1. amorphous Si70Sr24Al6 oxynitride with 68% N: r2SCAN+rVV10 (remark: a learned potential made the glass; this method failed its lab check; its conductivities tend to be low) harmonic (Allen-Feldman) thermal conductivity at 100 K 0.355 W m⁻¹ K⁻¹, harmonic (Allen-Feldman) thermal conductivity at 150 K 0.530 W m⁻¹ K⁻¹, harmonic (Allen-Feldman) thermal conductivity at 200 K 0.661 W m⁻¹ K⁻¹, harmonic (Allen-Feldman) thermal conductivity at 250 K 0.760 W m⁻¹ K⁻¹, harmonic (Allen-Feldman) thermal conductivity at 400 K 0.936 W m⁻¹ K⁻¹, harmonic (Allen-Feldman) thermal conductivity at 500 K 0.998 W m⁻¹ K⁻¹
2. amorphous Ge18S82: r2SCAN+rVV10 (remark: a learned potential made the glass; this method failed its lab check; its conductivities tend to be low) harmonic (Allen-Feldman) thermal conductivity at 600 K 0.169 W m⁻¹ K⁻¹
3. a-GeAsTe (atomic ratio Ge:As:Te = 39:29:32): r2SCAN+rVV10 (remark: a learned potential made the glass; this method failed its lab check; its conductivities tend to be low) harmonic (Allen-Feldman) thermal conductivity at 100 K 0.157 W m⁻¹ K⁻¹, harmonic (Allen-Feldman) thermal conductivity at 150 K 0.166 W m⁻¹ K⁻¹, harmonic (Allen-Feldman) thermal conductivity at 200 K 0.170 W m⁻¹ K⁻¹, harmonic (Allen-Feldman) thermal conductivity at 250 K 0.172 W m⁻¹ K⁻¹, harmonic (Allen-Feldman) thermal conductivity at 400 K 0.174 W m⁻¹ K⁻¹, harmonic (Allen-Feldman) thermal conductivity at 500 K 0.174 W m⁻¹ K⁻¹
4. a-Ta₂₃.₅Ge₅.₉O₇₀.₆: r2SCAN+rVV10 (remark: a learned potential made the glass; this method failed its lab check; its conductivities tend to be low) harmonic (Allen-Feldman) thermal conductivity at 100 K 0.357 W m⁻¹ K⁻¹, harmonic (Allen-Feldman) thermal conductivity at 150 K 0.473 W m⁻¹ K⁻¹, harmonic (Allen-Feldman) thermal conductivity at 200 K 0.554 W m⁻¹ K⁻¹, harmonic (Allen-Feldman) thermal conductivity at 250 K 0.613 W m⁻¹ K⁻¹, harmonic (Allen-Feldman) thermal conductivity at 400 K 0.716 W m⁻¹ K⁻¹, harmonic (Allen-Feldman) thermal conductivity at 500 K 0.752 W m⁻¹ K⁻¹
5. amorphous Si83Al17 oxynitride with 5% N: r2SCAN+rVV10 (remark: a learned potential made the glass; this method failed its lab check; its conductivities tend to be low) harmonic (Allen-Feldman) thermal conductivity at 600 K 1.18 W m⁻¹ K⁻¹
6. amorphous Sb60S40: r2SCAN+rVV10 (remark: a learned potential made the glass; this method failed its lab check; its conductivities tend to be low) harmonic (Allen-Feldman) thermal conductivity at 100 K 0.153 W m⁻¹ K⁻¹, harmonic (Allen-Feldman) thermal conductivity at 150 K 0.165 W m⁻¹ K⁻¹, harmonic (Allen-Feldman) thermal conductivity at 200 K 0.171 W m⁻¹ K⁻¹, harmonic (Allen-Feldman) thermal conductivity at 250 K 0.174 W m⁻¹ K⁻¹, harmonic (Allen-Feldman) thermal conductivity at 400 K 0.178 W m⁻¹ K⁻¹, harmonic (Allen-Feldman) thermal conductivity at 500 K 0.179 W m⁻¹ K⁻¹
7. a-Zr₁₆.₉Hf₁₄.₂La₂.₇O₆₆.₂: r2SCAN+rVV10 (remark: a learned potential made the glass; this method failed its lab check; its conductivities tend to be low) harmonic (Allen-Feldman) thermal conductivity at 600 K 1.06 W m⁻¹ K⁻¹
8. amorphous Ge14Se47Te39: r2SCAN+rVV10 (remark: a learned potential made the glass; this method failed its lab check; its conductivities tend to be low) harmonic (Allen-Feldman) thermal conductivity at 100 K 0.122 W m⁻¹ K⁻¹, harmonic (Allen-Feldman) thermal conductivity at 150 K 0.127 W m⁻¹ K⁻¹, harmonic (Allen-Feldman) thermal conductivity at 200 K 0.129 W m⁻¹ K⁻¹, harmonic (Allen-Feldman) thermal conductivity at 250 K 0.130 W m⁻¹ K⁻¹, harmonic (Allen-Feldman) thermal conductivity at 400 K 0.131 W m⁻¹ K⁻¹, harmonic (Allen-Feldman) thermal conductivity at 500 K 0.131 W m⁻¹ K⁻¹
9. a-Al₃₁.₂Y₈.₈O₆₀: r2SCAN+rVV10 (remark: a learned potential made the glass; this method failed its lab check; its conductivities tend to be low) harmonic (Allen-Feldman) thermal conductivity at 600 K 1.41 W m⁻¹ K⁻¹
10. a-Si₂₉.₁Zn₆.₄O₆₄.₅: r2SCAN+rVV10 (remark: a learned potential made the glass; this method failed its lab check; its conductivities tend to be low) harmonic (Allen-Feldman) thermal conductivity at 600 K 1.02 W m⁻¹ K⁻¹
11. a-Nb₂₂.₅Ti₇.₁O₇₀.₄: r2SCAN+rVV10 (remark: a learned potential made the glass; this method failed its lab check; its conductivities tend to be low) harmonic (Allen-Feldman) thermal conductivity at 100 K 0.422 W m⁻¹ K⁻¹, harmonic (Allen-Feldman) thermal conductivity at 150 K 0.584 W m⁻¹ K⁻¹, harmonic (Allen-Feldman) thermal conductivity at 200 K 0.698 W m⁻¹ K⁻¹, harmonic (Allen-Feldman) thermal conductivity at 250 K 0.780 W m⁻¹ K⁻¹, harmonic (Allen-Feldman) thermal conductivity at 400 K 0.917 W m⁻¹ K⁻¹, harmonic (Allen-Feldman) thermal conductivity at 500 K 0.961 W m⁻¹ K⁻¹
12. a-Ta₂₃.₈Hf₃.₉Sc₂.₁O₇₀.₃: r2SCAN+rVV10 (remark: a learned potential made the glass; this method failed its lab check; its conductivities tend to be low) harmonic (Allen-Feldman) thermal conductivity at 100 K 0.360 W m⁻¹ K⁻¹, harmonic (Allen-Feldman) thermal conductivity at 150 K 0.483 W m⁻¹ K⁻¹, harmonic (Allen-Feldman) thermal conductivity at 200 K 0.573 W m⁻¹ K⁻¹, harmonic (Allen-Feldman) thermal conductivity at 250 K 0.639 W m⁻¹ K⁻¹, harmonic (Allen-Feldman) thermal conductivity at 400 K 0.753 W m⁻¹ K⁻¹, harmonic (Allen-Feldman) thermal conductivity at 500 K 0.791 W m⁻¹ K⁻¹
13. amorphous Hf78Zr22 oxide: r2SCAN+rVV10 (remark: a learned potential made the glass; this method failed its lab check; its conductivities tend to be low) harmonic (Allen-Feldman) thermal conductivity at 600 K 1.04 W m⁻¹ K⁻¹
14. a-Zn₁₉.₆In₁₁.₁Sn₆.₄Ga₅.₅O₅₇.₄: r2SCAN+rVV10 (remark: a learned potential made the glass; this method failed its lab check; its conductivities tend to be low) harmonic (Allen-Feldman) thermal conductivity at 100 K 0.466 W m⁻¹ K⁻¹, harmonic (Allen-Feldman) thermal conductivity at 150 K 0.612 W m⁻¹ K⁻¹, harmonic (Allen-Feldman) thermal conductivity at 200 K 0.711 W m⁻¹ K⁻¹, harmonic (Allen-Feldman) thermal conductivity at 250 K 0.778 W m⁻¹ K⁻¹, harmonic (Allen-Feldman) thermal conductivity at 400 K 0.880 W m⁻¹ K⁻¹, harmonic (Allen-Feldman) thermal conductivity at 500 K 0.910 W m⁻¹ K⁻¹
15. amorphous Ti51W22Si15Nb12 oxide: r2SCAN+rVV10 (remark: a learned potential made the glass; this method failed its lab check; its conductivities tend to be low) harmonic (Allen-Feldman) thermal conductivity at 100 K 0.401 W m⁻¹ K⁻¹, harmonic (Allen-Feldman) thermal conductivity at 150 K 0.560 W m⁻¹ K⁻¹, harmonic (Allen-Feldman) thermal conductivity at 200 K 0.674 W m⁻¹ K⁻¹, harmonic (Allen-Feldman) thermal conductivity at 250 K 0.757 W m⁻¹ K⁻¹, harmonic (Allen-Feldman) thermal conductivity at 400 K 0.903 W m⁻¹ K⁻¹, harmonic (Allen-Feldman) thermal conductivity at 500 K 0.953 W m⁻¹ K⁻¹
16. a-Zr₂₀.₉Ta₆.₆La₅.₆O₆₆.₈: r2SCAN+rVV10 (remark: a learned potential made the glass; this method failed its lab check; its conductivities tend to be low) harmonic (Allen-Feldman) thermal conductivity at 100 K 0.424 W m⁻¹ K⁻¹, harmonic (Allen-Feldman) thermal conductivity at 150 K 0.593 W m⁻¹ K⁻¹, harmonic (Allen-Feldman) thermal conductivity at 200 K 0.716 W m⁻¹ K⁻¹, harmonic (Allen-Feldman) thermal conductivity at 250 K 0.803 W m⁻¹ K⁻¹, harmonic (Allen-Feldman) thermal conductivity at 400 K 0.940 W m⁻¹ K⁻¹, harmonic (Allen-Feldman) thermal conductivity at 500 K 0.982 W m⁻¹ K⁻¹